Computed values

Formula  Symmetry  Functional  Result
GaAlNb6  Pm-3, cubic  PET-MAD-S 1.6 (machine-learned potential)  unit-cell volume 139.5 Å³; number of formula units Z 1
AlMnNb  P6_3/mmc, hexagonal  LDA  unit cell volume 84.94 Å³; number of formula units Z 2
PbHgTe2  R-3m  PET-OMat-S (machine-learned potential)  unit cell volume (hexagonal axes) 386.1 Å³; number of formula units Z 3
gamma-trisilicon tetranitride  Fd-3m, cubic  SevenNet-0+D3(BJ) (machine-learned potential)  volume of the unit cell (56 atoms) 465.0 Å³; volume per atom 8.303 Å³
Sn2CdMnCu4S8  Amm2, orthorhombic  PET-OMat-S (machine-learned potential)  unit-cell volume (32 atoms) 676.2 Å³
Mo2Cs3Br9  P-3m1, trigonal  r2SCAN+rVV10  volume of the unit cell 456.3 Å³; number of atoms in the cell 14
Al2Ga6Sr  P4/mmm, tetragonal  r2SCAN+rVV10  unit cell volume (9 atoms) 170.5 Å³; volume per atom 18.95 Å³
Pb3S2Se  Immm, orthorhombic  PBEsol  unit cell volume (12 atoms) 319.2 Å³
Co2NpGe2  I4/mmm, tetragonal  PET-OMat-S (machine-learned potential)  unit cell volume (10 atoms) 158.5 Å³
InBN2  P3m1, trigonal  PBEsol  unit cell volume (4 atoms) 41.53 Å³
VW4C5  P-6m2  r2SCAN  cell volume (Z = 1) 102.1 Å³
ZrRb2Br6  Fm-3m, cubic  SevenNet-0 (machine-learned potential)  cell volume (36 atoms) 1326 Å³; volume per atom 36.84 Å³